crystal; symmetry; system; method; result
Tutton salt Tl₂Ni(SeO₄)₂·6H₂O; -; -; r2SCAN+U; "spin splitting between the valence band edges 0.11 eV; onset of opposite-spin states above the bottom of the conduction band 0.04 eV"
monoclinic Ba₄AsPBr₂; No. 10; -; r2SCAN+rVV10; "mean atoms-in-molecules (AIM) basin volume for Ba 30.1 Å^3; mean atoms-in-molecules (AIM) basin volume for As 46.6 Å^3; mean atoms-in-molecules (AIM) basin volume for P 44.2 Å^3; mean atoms-in-molecules (AIM) basin volume for Br 44.2 Å^3"
orthorhombic Sb₂TeS₅; No. 63; -; HSE06+D3; magnetic moment 0.00 μB per atom
GeSi2; I41/amd; +2% uniaxial strain along [100]; r2SCAN; "lowest optical-branch frequency at the BZ center (negative for an imaginary mode) 100.7 1/cm; mean κ_lat (T = 300 K) 67.65 W/m·K; in-plane (⊥ c) lattice thermal conductivity at 300 K 78.19 W/m·K; Tr(κ_L)/3 at 300 K with zero isotopic mass variance 79.67 W/m·K"
cubic Cu-Al compound Cu₄Al; No. 198; under biaxial strain of +2% in the (110) plane, other dimensions fixed; EAM (force field); "E_strained − E_unstrained 6.535 meV atom⁻¹; half-trace of the in-plane stress tensor (compression negative) 3.858 GPa"
monoclinic manganese aluminum fluoride MnAlF₅; No. 15; -; r2SCAN+U; second-order elastic constant C46 -12.1 GPa
LaCo2Ge2; I4/mmm; (101) surface, ending in Ge over Co; r2SCAN; scalar surface stress ½ Tr f (positive if tensile) 0.8 N/m
orthorhombic ytterbium aluminum sulfide YbAl₂S₄; No. 66; -; r2SCAN; incompressibility 46 GPa